First-principles data

r2SCAN+U shifted to the HSE06 gap gives double perovskite Ca2CrMoO6 a zero-frequency electronic refractive index of 2.40, a clamped-ion dielectric permittivity ε(∞) of 5.76, a refractive index at a wavelength of 589 nm of 2.37, a long-wavelength Δn of 0.066, a Δn(589 nm) of 0.587 and an optical absorption edge at 1 μm⁻¹ (direct transitions only) of 1.76 eV.

r2SCAN+rVV10 shifted to the HSE06 gap predicts that C5H10ClN3 (P21/c, No. 14) has a zero-frequency electronic refractive index of 1.66, a clamped-ion dielectric permittivity ε(∞) of 2.76, a refractive index at a wavelength of 589 nm of 1.68, a long-wavelength Δn of 0.137, a Δn(589 nm) of 0.147 and a reciprocal dispersive power of 42.

r2SCAN shifted to the HSE06 gap + spin-orbit coupling gives KBaHgAs (F-43m, No. 216) a zero-frequency electronic refractive index of 3.86, a clamped-ion dielectric permittivity ε(∞) of 14.9, a refractive index at a wavelength of 589 nm of 4.43, an optical absorption edge at 1 μm⁻¹ (direct transitions only) of 1.24 eV, a calculated E_onset − E_g of 0.21 eV and an optical absorption edge at 10 μm⁻¹ (direct transitions only) of 1.34 eV.

r2SCAN+U shifted to the HSE06 gap predicts that SnVF4 (Cmmm, No. 65) has a zero-frequency electronic refractive index of 1.77, a clamped-ion dielectric permittivity ε(∞) of 3.15, a refractive index at a wavelength of 589 nm of 1.86, a long-wavelength Δn of 0.104, a Δn(589 nm) of 0.174 and an optical absorption edge at 1 μm⁻¹ (direct transitions only) of 2.43 eV.

r2SCAN+rVV10 shifted to the HSE06 gap predicts that ZnGe2Cl6 (C2/c, No. 15) has a zero-frequency electronic refractive index of 1.97, a clamped-ion dielectric permittivity ε(∞) of 3.90, a refractive index at a wavelength of 589 nm of 2.04, a long-wavelength Δn of 0.052, a Δn(589 nm) of 0.057 and a reciprocal dispersive power of 20.

r2SCAN shifted to the HSE06 gap predicts that K4Na2Pd(HIO6)2·8H2O (P-1) has a zero-frequency electronic refractive index of 1.63, a clamped-ion dielectric permittivity ε(∞) of 2.67, a refractive index at a wavelength of 589 nm of 1.65, a long-wavelength Δn of 0.101, a Δn(589 nm) of 0.116 and a reciprocal dispersive power of 40.

r2SCAN shifted to the HSE06 gap predicts that ZnSnAsP (R3m, No. 160) has a zero-frequency electronic refractive index of 3.44, a clamped-ion dielectric permittivity ε(∞) of 11.9, a refractive index at a wavelength of 589 nm of 4.03, a long-wavelength Δn of 0.147, a Δn(589 nm) of 0.913 and an optical absorption edge at 1 μm⁻¹ (direct transitions only) of 0.67 eV.

r2SCAN shifted to the HSE06 gap predicts that BaGeRuO5 (C2/c) has a zero-frequency electronic refractive index of 2.40, a clamped-ion dielectric permittivity ε(∞) of 5.78, a refractive index at a wavelength of 589 nm of 2.80, a long-wavelength Δn of 0.880, a Δn(589 nm) of 1.540 and an optical absorption edge at 1 μm⁻¹ (direct transitions only) of 2.30 eV.

r2SCAN+rVV10 shifted to the HSE06 gap gives RbTlMgCl4 (P21/m) a zero-frequency electronic refractive index of 1.75, a clamped-ion dielectric permittivity ε(∞) of 3.05, a refractive index at a wavelength of 589 nm of 1.78, a long-wavelength Δn of 0.043, a Δn(589 nm) of 0.047 and a reciprocal dispersive power of 31.

r2SCAN+U shifted to the HSE06 gap gives Fe3OF5 (C2/m, No. 12) a zero-frequency electronic refractive index of 1.73, a clamped-ion dielectric permittivity ε(∞) of 3.01, a refractive index at a wavelength of 589 nm of 1.81, a long-wavelength Δn of 0.128, a Δn(589 nm) of 0.178 and an optical absorption edge at 1 μm⁻¹ (direct transitions only) of 2.29 eV.

r2SCAN+rVV10 shifted to the HSE06 gap predicts that Ba3GeTe4 (Pmn21, No. 31) has a zero-frequency electronic refractive index of 2.56, a clamped-ion dielectric permittivity ε(∞) of 6.53, a refractive index at a wavelength of 589 nm of 2.89, a long-wavelength Δn of 0.145, a Δn(589 nm) of 0.235 and an optical absorption edge at 1 μm⁻¹ (direct transitions only) of 2.50 eV.

r2SCAN shifted to the HSE06 gap + spin-orbit coupling predicts that Ba2SrUO6 (Fm-3m) has a zero-frequency electronic refractive index of 1.91, a clamped-ion dielectric permittivity ε(∞) of 3.65, a refractive index at a wavelength of 589 nm of 1.95, a reciprocal dispersive power of 38, an optical absorption edge at 1 μm⁻¹ (direct transitions only) of 4.61 eV and a calculated E_onset − E_g of 0.72 eV.

r2SCAN shifted to the HSE06 gap + spin-orbit coupling gives Na4Y3BiO8 (R-3m, No. 166) a zero-frequency electronic refractive index of 1.97, a clamped-ion dielectric permittivity ε(∞) of 3.86, a refractive index at a wavelength of 589 nm of 2.03, a long-wavelength Δn of 0.123, a Δn(589 nm) of 0.132 and a reciprocal dispersive power of 21.

r2SCAN+U shifted to the HSE06 gap gives Li2MnCrO4 (C2/c, No. 15) a zero-frequency electronic refractive index of 2.05, a clamped-ion dielectric permittivity ε(∞) of 4.21, a refractive index at a wavelength of 589 nm of 2.11, a long-wavelength Δn of 0.152, a Δn(589 nm) of 0.169 and a reciprocal dispersive power of 22.

r2SCAN shifted to the HSE06 gap gives Zr2ON2 (P1) a zero-frequency electronic refractive index of 2.57, a clamped-ion dielectric permittivity ε(∞) of 6.60, a refractive index at a wavelength of 589 nm of 2.70, a long-wavelength Δn of 0.014, a Δn(589 nm) of 0.014 and a reciprocal dispersive power of 16.

r2SCAN shifted to the HSE06 gap + spin-orbit coupling predicts that ordered W0.5Mo0.5Te0.5Se1.5 (P3m1, No. 156) has a zero-frequency electronic refractive index of 3.69, a clamped-ion dielectric permittivity ε(∞) of 13.6, a refractive index at a wavelength of 589 nm of 4.31, a long-wavelength Δn of 0.781, a Δn(589 nm) of 1.139 and an optical absorption edge at 1 μm⁻¹ (direct transitions only) of 1.27 eV.

r2SCAN+rVV10 shifted to the HSE06 gap predicts that Cd(H2PO2)2 (C2/c) has a zero-frequency electronic refractive index of 1.65, a clamped-ion dielectric permittivity ε(∞) of 2.74, a refractive index at a wavelength of 589 nm of 1.67, a long-wavelength Δn of 0.050, a Δn(589 nm) of 0.051 and a reciprocal dispersive power of 55.

r2SCAN+rVV10 shifted to the HSE06 gap gives KDySe2 (R-3m, No. 166) a zero-frequency electronic refractive index of 2.27, a clamped-ion dielectric permittivity ε(∞) of 5.17, a refractive index at a wavelength of 589 nm of 2.41, a long-wavelength Δn of 0.123, a Δn(589 nm) of 0.168 and a reciprocal dispersive power of 12.

r2SCAN+rVV10 shifted to the HSE06 gap gives Nb3ICl7 (P3m1, No. 156) a zero-frequency electronic refractive index of 2.57, a clamped-ion dielectric permittivity ε(∞) of 6.62, a refractive index at a wavelength of 589 nm of 2.20, a long-wavelength Δn of 0.410, a Δn(589 nm) of 0.100 and an optical absorption edge at 1 μm⁻¹ (direct transitions only) of 1.30 eV.

r2SCAN shifted to the HSE06 gap predicts that Li2MnGeSe4 (Pmn21, No. 31) has a zero-frequency electronic refractive index of 2.30, a clamped-ion dielectric permittivity ε(∞) of 5.28, a refractive index at a wavelength of 589 nm of 2.46, a long-wavelength Δn of 0.033, a Δn(589 nm) of 0.063 and an optical absorption edge at 1 μm⁻¹ (direct transitions only) of 2.69 eV.

r2SCAN shifted to the HSE06 gap gives Ca3Si2O6(OH)2·2H2O (Cc) a zero-frequency electronic refractive index of 1.62, a clamped-ion dielectric permittivity ε(∞) of 2.62, a refractive index at a wavelength of 589 nm of 1.63, a long-wavelength Δn of 0.015, a Δn(589 nm) of 0.015 and a reciprocal dispersive power of 70. Measurements on it find a refractive index of 1.62 (afwillite, at 589 nm).

r2SCAN+rVV10 shifted to the HSE06 gap gives C10H9NO5S (P-1, No. 2) a zero-frequency electronic refractive index of 1.72, a clamped-ion dielectric permittivity ε(∞) of 2.95, a refractive index at a wavelength of 589 nm of 1.75, a long-wavelength Δn of 0.242, a Δn(589 nm) of 0.276 and a reciprocal dispersive power of 27.

r2SCAN+rVV10 shifted to the HSE06 gap predicts that PuC10O2N2H10Cl4 (P-1, No. 2) has a zero-frequency electronic refractive index of 1.82, a clamped-ion dielectric permittivity ε(∞) of 3.30, a refractive index at a wavelength of 589 nm of 1.87, a long-wavelength Δn of 0.269, a Δn(589 nm) of 0.306 and a reciprocal dispersive power of 20.

r2SCAN shifted to the HSE06 gap gives BaGeReO6 (P312) a zero-frequency electronic refractive index of 2.09, a clamped-ion dielectric permittivity ε(∞) of 4.38, a refractive index at a wavelength of 589 nm of 2.37, a long-wavelength Δn of 0.184, a Δn(589 nm) of 0.477 and an optical absorption edge at 1 μm⁻¹ (direct transitions only) of 2.17 eV.

r2SCAN shifted to the HSE06 gap predicts that Rb2PO3 (C2/m, No. 12) has a zero-frequency electronic refractive index of 1.58, a clamped-ion dielectric permittivity ε(∞) of 2.48, a refractive index at a wavelength of 589 nm of 1.59, a long-wavelength Δn of 0.011, a Δn(589 nm) of 0.014 and a reciprocal dispersive power of 55.

r2SCAN shifted to the HSE06 gap predicts that KCuRuF6 (C2) has a zero-frequency electronic refractive index of 1.74, a clamped-ion dielectric permittivity ε(∞) of 3.02, a refractive index at a wavelength of 589 nm of 2.65, a long-wavelength Δn of 0.511, a Δn(589 nm) of 2.261 and an optical absorption edge at 1 μm⁻¹ (direct transitions only) of 2.26 eV.

r2SCAN+rVV10 shifted to the HSE06 gap gives C16H16N2O3 (P-1, No. 2) a zero-frequency electronic refractive index of 1.86, a clamped-ion dielectric permittivity ε(∞) of 3.45, a refractive index at a wavelength of 589 nm of 1.95, a long-wavelength Δn of 0.459, a Δn(589 nm) of 0.595 and a reciprocal dispersive power of 11.

r2SCAN shifted to the HSE06 gap gives CuV3(PO4)6 (R3) a zero-frequency electronic refractive index of 2.24, a clamped-ion dielectric permittivity ε(∞) of 5.00, a refractive index at a wavelength of 589 nm of 2.56, a long-wavelength Δn of 0.029, a Δn(589 nm) of 0.019 and an optical absorption edge at 1 μm⁻¹ (direct transitions only) of 2.55 eV.

r2SCAN+rVV10 shifted to the HSE06 gap gives NaScPuCl6 (P-31c) a zero-frequency electronic refractive index of 2.23, a clamped-ion dielectric permittivity ε(∞) of 4.96, a refractive index at a wavelength of 589 nm of 1.74, a long-wavelength Δn of 0.933, a Δn(589 nm) of 0.829 and an optical absorption edge at 1 μm⁻¹ (direct transitions only) of 1.07 eV.

r2SCAN shifted to the HSE06 gap gives LaZnPO (R-3m, No. 166) a zero-frequency electronic refractive index of 2.78, a clamped-ion dielectric permittivity ε(∞) of 7.70, a refractive index at a wavelength of 589 nm of 3.06, a long-wavelength Δn of 0.005, a Δn(589 nm) of 0.014 and an optical absorption edge at 1 μm⁻¹ (direct transitions only) of 2.45 eV.

r2SCAN shifted to the HSE06 gap gives Hf2ON2 (C2/m) a zero-frequency electronic refractive index of 2.50, a clamped-ion dielectric permittivity ε(∞) of 6.26, a refractive index at a wavelength of 589 nm of 2.64, a long-wavelength Δn of 0.420, a Δn(589 nm) of 0.558 and a reciprocal dispersive power of 13.

r2SCAN+U shifted to the HSE06 gap gives NiSnO3 (R-3, No. 148) a zero-frequency electronic refractive index of 2.01, a clamped-ion dielectric permittivity ε(∞) of 4.05, a refractive index at a wavelength of 589 nm of 2.06, a long-wavelength Δn of 0.025, a Δn(589 nm) of 0.023 and a reciprocal dispersive power of 30.